{"formula": "monoclinic As2STeSe", "sg": "#10", "xc": "r²SCAN+rVV10", "unit cell volume [Å³]": 239.4, "number of formula units Z": 2}
{"formula": "Sc3PdO", "sg": "Cmcm", "xc": "DFT (r2SCAN)", "unit cell volume (Z = 4) [Å³]": 330.6}
{"formula": "rhombohedral CsCdAs3O6", "sg": "#146", "xc": "DFT-LDA", "volume of the conventional unit cell (hexagonal axes) [Å³]": 593.4, "number of atoms in the cell": 33, "volume per atom [Å³]": 17.98}
{"formula": "orthorhombic Cu3Au2Zn6", "sg": "#44", "xc": "DFT (r2SCAN)", "unit cell volume [Å³]": 314.2, "number of atoms in the cell": 22, "volume per atom [Å³]": 14.28}
{"formula": "cubic Cs2SiF6", "sg": "#225", "xc": "DFT (PBEsol)", "volume of the conventional unit cell (Z = 4) [Å³]": 690.7, "volume per atom [Å³]": 19.18}
{"formula": "RbNaIn2Si2", "sg": "P4mm", "xc": "vdW-DF2", "conventional cell volume (6 atoms) [Å³]": 191.2}
{"formula": "rhombohedral BaSr3Te2Se2", "sg": "#166", "xc": "r²SCANh", "volume of the unit cell (hexagonal axes) [Å³]": 1718, "number of formula units Z": 6}
{"formula": "tetragonal SrLaAlGeO6", "sg": "#131", "xc": "DFT (r2SCAN)", "unit cell volume (20 atoms) [Å³]": 219.8, "volume per atom [Å³]": 10.99}
{"formula": "monoclinic Cu4ZrSnS6", "sg": "#8", "xc": "DFT (PBEsol)", "volume of the unit cell [Å³]": 467.5, "number of atoms in the cell": 24}
{"formula": "cubic Mn2CoGa", "sg": "#216", "xc": "SevenNet-l3i5 (machine-learned potential)", "cell volume V (16 atoms) [Å³]": 199.2}
{"formula": "VSi7C8", "sg": "P3m1", "xc": "DFT (r2SCAN)", "unit cell volume (Z = 1) [Å³]": 167.8}
{"formula": "rhombohedral InAlCdO4", "sg": "#160", "xc": "r²SCAN+D3(BJ)-ATM", "cell volume V (hexagonal axes) [Å³]": 255.1, "number of atoms in the cell": 21, "volume per atom [Å³]": 12.15}
{"formula": "trigonal SnHfSSe3", "sg": "#156", "xc": "r²SCAN+D3(BJ)", "unit-cell volume (6 atoms) [Å³]": 149.4, "volume per atom [Å³]": 24.89}
{"formula": "monoclinic GeSi5", "sg": "#10", "xc": "DFT (PBE)", "volume of the conventional unit cell [Å³]": 250.9, "number of atoms in the cell": 12}
{"formula": "CsSc2As2", "sg": "I4/mmm", "xc": "r²SCAN+rVV10", "volume of the unit cell (Z = 2) [Å³]": 317.4}
{"formula": "MnCrTi(PO4)3", "sg": "R3c", "xc": "r²SCAN+U", "cell volume V (hexagonal axes) [Å³]": 1319, "number of atoms in the cell": 108}
{"formula": "1T-SnSe2", "sg": "#164", "xc": "MACE-MPA-0+D3(BJ) (machine-learned potential)", "unit-cell volume [Å³]": 77.29, "number of formula units Z": 1}
{"formula": "tetragonal CdPb4Se5", "sg": "#139", "xc": "hybrid DFT (HSE06)", "volume of the unit cell [Å³]": 567.7, "number of formula units Z": 2}
{"formula": "hexagonal Ti4AlSiC2", "sg": "#187", "xc": "DFT-LDA", "cell volume V [Å³]": 102.1, "number of formula units Z": 1, "volume per atom [Å³]": 12.76}
{"formula": "tetragonal FrLiHgSe2", "sg": "#119", "xc": "DFT (r2SCAN)", "unit cell volume (10 atoms) [Å³]": 296.0}
{"formula": "Ta4B3", "sg": "Pmmm", "xc": "DFT (r2SCAN)", "cell volume V [Å³]": 341.3, "number of formula units Z": 4}
{"formula": "GaAl3N3Sb", "sg": "P3m1", "xc": "r²SCAN+rVV10", "conventional cell volume [Å³]": 115.6, "number of formula units Z": 1, "volume per atom [Å³]": 14.45}
{"formula": "monoclinic HfWMo2N4", "sg": "#12", "xc": "DFT (PBE)", "cell volume [Å³]": 169.1, "number of formula units Z": 2, "volume per atom [Å³]": 10.57}
{"formula": "rock-salt CdS", "sg": "Fm-3m", "xc": "r²SCAN+SOC", "unit cell volume [Å³]": 162.1, "number of formula units Z": 4}
{"formula": "trigonal KTlBiH", "sg": "#156", "xc": "DFT (PBEsol)", "cell volume (4 atoms) [Å³]": 115.5}
{"formula": "CsMgAlF6", "sg": "Imma", "xc": "hybrid DFT (HSE06)", "unit cell volume (Z = 4) [Å³]": 516.2}
{"formula": "monoclinic ordered KAl0.5Ga0.5S2", "sg": "#5", "xc": "DFT (PBEsol)", "unit cell volume (16 atoms) [Å³]": 479.0}
{"formula": "hexagonal diamond Si", "sg": "#194", "xc": "LAK", "volume of the unit cell (4 atoms) [Å³]": 81.48}
{"formula": "InGaP2", "sg": "Cmmm", "xc": "optB88-vdW", "unit cell volume [Å³]": 396.2, "number of formula units Z": 4, "volume per atom [Å³]": 24.76}
{"formula": "face-centered cubic Pd", "xc": "PET-OMAD-S (machine-learned potential)", "volume of the conventional unit cell (4 atoms) [Å³]": 58.14, "volume per atom [Å³]": 14.53}
{"formula": "beta-LuBO3", "xc": "DFT (r2SCAN)", "unit cell volume (hexagonal axes, Z = 6) [Å³]": 337.8, "volume per atom [Å³]": 11.26}
{"formula": "tetragonal AgCa2GaSe4", "sg": "#121", "xc": "hybrid DFT (HSE06)", "cell volume V (Z = 2) [Å³]": 484.8, "volume per atom [Å³]": 30.30}